Simulation summary

Compound  Space group  Case  Method  Result
monoclinic BiBO3  P21/c  -  r²SCAN, harmonic  lowest zone-center optical phonon frequency from r2SCAN (imaginary modes shown as negative) 56 1/cm; r2SCAN wavenumber of the highest optical mode at Γ excluding the non-analytical term 1271 1/cm; r2SCAN frequency of the softest cell-doubling mode (imaginary shown as negative) 39 1/cm; most negative vibrational frequency with the r2SCAN meta-GGA (0 if all frequencies are real) 0 1/cm; phonon cutoff frequency from r2SCAN 1355 1/cm; mean vibrational frequency from the r²SCAN functional 472 1/cm
rhombohedral yttrium aluminum oxide (YAlO3)  R-3c  -  r²SCAN, harmonic  lowest zone-center optical phonon frequency from r2SCAN (imaginary modes shown as negative) 33 1/cm; r2SCAN wavenumber of the highest optical mode at Γ excluding the non-analytical term 780 1/cm; r2SCAN frequency of the softest cell-doubling mode (imaginary shown as negative) 57 1/cm; most negative vibrational frequency with the r2SCAN meta-GGA (0 if all frequencies are real) 0 1/cm; phonon cutoff frequency from r2SCAN 790 1/cm; mean vibrational frequency from the r²SCAN functional 401 1/cm
monoclinic Nb4Ti2N3Cl6  C2/m  -  r²SCAN+D4, harmonic  lowest zone-center optical phonon frequency from r2SCAN (imaginary modes shown as negative) 129 1/cm; r2SCAN wavenumber of the highest optical mode at Γ excluding the non-analytical term 625 1/cm; r2SCAN frequency of the softest cell-doubling mode (imaginary shown as negative) -58 1/cm; most negative vibrational frequency with the r2SCAN meta-GGA (0 if all frequencies are real) -58 1/cm; phonon cutoff frequency from r2SCAN 625 1/cm
orthorhombic tantalum vanadium boride (TaVB3)  Cmcm  -  r²SCAN, harmonic  lowest zone-center optical phonon frequency from r2SCAN (imaginary modes shown as negative) 143 1/cm; r2SCAN wavenumber of the highest optical mode at Γ excluding the non-analytical term 937 1/cm; r2SCAN frequency of the softest cell-doubling mode (imaginary shown as negative) 68 1/cm; most negative vibrational frequency with the r2SCAN meta-GGA (0 if all frequencies are real) 0 1/cm; phonon cutoff frequency from r2SCAN 937 1/cm; mean vibrational frequency from the r²SCAN functional 463 1/cm
Mo3CoP4  P63/mmc  -  r²SCAN+rVV10, harmonic  lowest zone-center optical phonon frequency from r2SCAN (imaginary modes shown as negative) 68 1/cm; r2SCAN wavenumber of the highest optical mode at Γ excluding the non-analytical term 433 1/cm; r2SCAN frequency of the softest cell-doubling mode (imaginary shown as negative) 35 1/cm; most negative vibrational frequency with the r2SCAN meta-GGA (0 if all frequencies are real) 0 1/cm; phonon cutoff frequency from r2SCAN 446 1/cm; mean vibrational frequency from the r²SCAN functional 282 1/cm
BaRu2H6  Fd-3m  element: Ba  r²SCAN, harmonic  lowest zone-center optical phonon frequency from r2SCAN (imaginary modes shown as negative) 27 1/cm; r2SCAN wavenumber of the highest optical mode at Γ excluding the non-analytical term 1874 1/cm; r2SCAN frequency of the softest cell-doubling mode (imaginary shown as negative) -186 1/cm; most negative vibrational frequency with the r2SCAN meta-GGA (0 if all frequencies are real) -186 1/cm; phonon cutoff frequency from r2SCAN 1875 1/cm
Ba3O2Cl  P-3m1  -  r²SCAN, harmonic  lowest zone-center optical phonon frequency from r2SCAN (imaginary modes shown as negative) 60 1/cm; r2SCAN wavenumber of the highest optical mode at Γ excluding the non-analytical term 237 1/cm; r2SCAN frequency of the softest cell-doubling mode (imaginary shown as negative) 34 1/cm; most negative vibrational frequency with the r2SCAN meta-GGA (0 if all frequencies are real) 0 1/cm; phonon cutoff frequency from r2SCAN 261 1/cm; mean vibrational frequency from the r²SCAN functional 147 1/cm
monoclinic lanthanum vanadium oxide (LaV3O9)  P21/m  -  r²SCAN+rVV10, harmonic  lowest zone-center optical phonon frequency from r2SCAN (imaginary modes shown as negative) 68 1/cm; r2SCAN wavenumber of the highest optical mode at Γ excluding the non-analytical term 995 1/cm; r2SCAN frequency of the softest cell-doubling mode (imaginary shown as negative) 22 1/cm; most negative vibrational frequency with the r2SCAN meta-GGA (0 if all frequencies are real) 0 1/cm; phonon cutoff frequency from r2SCAN 1033 1/cm; mean vibrational frequency from the r²SCAN functional 404 1/cm